Task: estimate the r2SCAN result for Na₂HgIn₃ [Pmm2].
Answer: DOS at E_F 0.32 per eV per atom

Q: What does r2SCAN give for CrTiN2 [I41/amd]?
A: The K_0 is 276 GPa.

Task: estimate the r2SCAN result for LiPaVS₄ [Imma].
Answer: formation energy -1.64 eV per atom

Q: What does r2SCAN+rVV10 with HSE06 band edges give for v_Ho in CsHoCdTe₃ [Cmcm] (in the growth that favours it most) (remark: further charges may be stable)?
A: The formation energy (charge +1, Fermi level at VBM) is 1.38 eV, the formation energy (charge -1, Fermi level at VBM) is 2.39 eV, the formation energy (charge -2, Fermi level at VBM) is 3.07 eV and the formation energy (charge -3, Fermi level at VBM) is 4.20 eV.

Task: estimate the r2SCAN result for Co₇Ga₃ [C2/m].
Answer: K_0 184 GPa

Task: estimate the PET-OMAD-S (machine-learned potential) result for Pb₇Se₃Te₄ [R-3m] (+0.8% uniaxial strain along [0001]).
Answer: cell volume per atom 31.3 Å³/atom

Q: What does PBEsol give for Sc2CrPd9 [P4/mmm]?
A: The formation energy is -0.58 eV per atom.

Q: What does r2SCAN give for Si2C [P42/ncm]?
A: The K_0 is 153 GPa.

Task: estimate the HSE06 result for C₈H₁₀Mn₃N₈O₁₀ [P2₁/c].
Answer: calculated VBM–CBM gap 2.95 eV

Task: estimate the r2SCAN result for Pt4SnSi [R-3m].
Answer: Drude plasma frequency 6.18 eV, Fermi-surface rms average of v_F 11.9 ×10⁵ m/s, figure of merit ρ_0λ 15.6 ×10⁻¹⁶ Ω m², minimum plasma energy ħω_p 5.84 eV, highest plasma frequency ω_p in any direction 6.35 eV and ρλ product along the best axis 15.0 ×10⁻¹⁶ Ω m²

Q: What does r2SCAN give for V₂Ir₃Pt [Cmmm]?
A: The elastic shear modulus is 168 GPa, the E-modulus is 426 GPa, the Poisson's coefficient ν is 0.27, the density is 17.3 g/cc, the bulk modulus is 305 GPa and the universal anisotropy is 0.34.

Task: estimate the r2SCAN result for HoCu₄Cd [F-43m].
Answer: n(Ho 5d) per atom summed over filled states 2.7, normalized first moment of the occupied Ho 5d projected density of states about E_F -2.74 eV, n(Cu 3d) per atom summed over filled states 9.8, normalized first moment of the occupied Cu 3d projected density of states about E_F -3.12 eV, n(Cd 4d) per atom summed over filled states 9.9 and normalized first moment of the occupied Cd 4d projected density of states about E_F -9.19 eV

Task: estimate the r2SCAN result for B occupying the Si site at the SiO₂/Si(111) boundary, abrupt model (0.49×10¹⁴ per cm²) (remark: includes band bending; an idealized interface; this method failed its lab check).
Answer: dopant-induced potential step at the SiO₂/Si interface (positive when SiO₂ bands rise relative to Si) 0.15 eV

Task: estimate the r2SCAN+rVV10 result for monolayer MoTeS stacked on monolayer GaSe.
Answer: binding energy per unit area 14.8 meV Å⁻², d_interlayer 3.34 Å and interface dipole (ID) 0.107 eV

Task: estimate the r2SCAN result for Mg₃Au₂Al [Ibam].
Answer: N(E_F) with SOC 0.34 per eV per atom

Q: What does PET-OMAD-S+D3(BJ) (machine-learned potential) give for Zn₂Cd₃SSe₄ [Imm2] (+1.5% biaxial strain in the (001) plane)?
A: The cell volume per atom is 24.4 Å³/atom.

Q: What does r2SCAN+U give for Ba2YCoO5 [P21]?
A: The energy separation to the next valence band of the same spin is 0.00 eV.

Q: What does LDA give for CuPS₃ [P4₂/mnm] (at 2 GPa)?
A: The cell volume per atom is 18.3 Å³/atom.

Task: estimate the r2SCAN result for a statistically disordered mixed crystal of V₃Si₀.₇₅Sb₀.₂₅ [Pm-3n].
Answer: heat of mixing 6.8 meV atom⁻¹, alloy interaction parameter 0.145 eV per shared site, total spin moment per atom 0.00 μ_B/atom, density 6.37 g/cc and volume in excess of the Vegard's law prediction 0.3 %

Task: estimate the r2SCAN+rVV10 result for Fd-3m C(100) on Fm-3m NiO(100).
Answer: minimum atom–atom distance between film and substrate 1.43 Å

Q: What does r2SCAN give for amorphous Ta0.6Ga0.4O2.1 on Si (remark: a learned potential made the glass; this method failed its lab check)?
A: The ρ (insulator) is 6.001 g/cc and the high-frequency dielectric constant of the insulator is 3.448.

Q: What does r2SCAN+U shifted to the HSE06 gap give for NaYCo₂F₈ [Cmmm]?
A: The refractive index along the a axis at 589 nm is 1.48, the b-axis refractive index at 589 nm is 1.47 and the RI at 589 nm (along c) is 1.50.

Task: estimate the r2SCAN result for the (100) surface of Ca4PI5 [C2/m].
Answer: valence band maximum below the vacuum level 5.23 eV

Q: What does MACE-MPA-0 (machine-learned potential) give for RhZn2In [I-4m2]?
A: The Voigt–Reuss–Hill shear modulus is 44.23 GPa, the VRH-averaged elastic modulus E is 117.3 GPa, the single-crystal elastic constant C11 is 149.9 GPa, the single-crystal elastic constant C12 is 108.3 GPa, the single-crystal elastic constant C13 is 81.88 GPa and the single-crystal elastic constant C33 is 169.1 GPa.

Task: estimate the perturbation theory (r2SCAN) result for Cd₅OS₄ [I-4] (temperature: 600, bands: hse06, carriers: electrons, doping: 19).
Answer: ε_inf specified in the AMSET settings 5.7

Task: estimate the r2SCAN+U+rVV10 result for CuCoAsO₅ [P-1].
Answer: maximum magnetic moment on an individual atom 0.67 μ_B, magnetization 0.00 T and E(lowest non-FM order) − E(FM) -19 meV per magnetic atom

Q: What does r2SCAN give for TaAlB₄ [P6/mmm]?
A: The ρ × λ (worst axis) is 22.6 ×10⁻¹⁶ Ω m².

Task: estimate the r2SCAN result for PbGa₂O₄ [Ama2].
Answer: elastic shear modulus 34 GPa and E-modulus 87 GPa

Q: What does r2SCAN+U give for Rb₄SrMn₃F₁₂ [Im-3m]?
A: The energy above the convex hull is 33 meV atom⁻¹ and the density is 4.11 g/cc.

Q: What does r2SCAN give for ScRh₄Zn₃ [R-3m]?
A: The DOS at E_F is 0.43 per eV per atom.

Task: estimate the EAM (force field) result for Ta₅Ti₃ [Im-3m].
Answer: lowest zone-center optical phonon frequency (negative if imaginary) 69.42 cm⁻¹

Task: estimate the r2SCAN+U result for calcite-type iron(III) borate (10-11) (half a plane of Fe termination above O).
Answer: change in distance of the outermost Fe atoms from the slab midplane on relaxation -0.29 Å